orthorhombic Sr2InGeSe5 in Cmc2_1; HSE; calculated band gap with spin-orbit coupling: 0.00 eV
orthorhombic La2SnS5 in Pbam, lanthanum vacancy, growth conditions giving the lowest defect formation energy; r2SCAN with HSE06 band edges; formation energy with Fermi level at valence band top (charge +1): 1.24 eV; formation energy with Fermi level at valence band top (charge -1): 1.73 eV; formation energy with Fermi level at valence band top (charge -2): 2.92 eV; formation energy with Fermi level at valence band top (charge -3): 3.20 eV
baddeleyite (zirconia), lanthanum dopant on a zirconium site; PBE0; transition level above valence band (0/-1): 1.11 eV
tetragonal Au4GeO4 in P4_2/n; r²SCAN; lattice thermal conductivity in its best direction at 300 K by the Boltzmann equation in r2SCAN: 2.46 W/(m K)
orthorhombic NiBi (nickel bismuthide) in Cmcm, dilute Mn dopant; r²SCAN (remark: it replaces Ni); heat of solution at saturation: 0.83 eV; change of volume: 8.7 Å³ per solute atom; solute moment: 3.8 μB
orthorhombic CsMoTcO7 in Pmn2_1, (110) slab; r2SCAN+U+rVV10; surface energy: 0.43 J/m²
monoclinic Ge2Se3S in Cm; HSE; electronic permittivity: 5.16; refractive index: 2.27; birefringence: 0.556; reflectance below the gap: 0.151; electronic polarisability: 23.6 Å³ per formula unit
ScNiPtGa in P-6m2; r²SCAN; plasma frequency: 4.58 eV; rms Fermi velocity: 4.35 ×10⁵ m/s; resistivity times mean free path: 11.3 ×10⁻¹⁶ Ω m²; lowest plasma frequency: 3.58 eV; highest plasma frequency: 5.01 eV; resistivity times mean free path along best axis: 9.50 ×10⁻¹⁶ Ω m²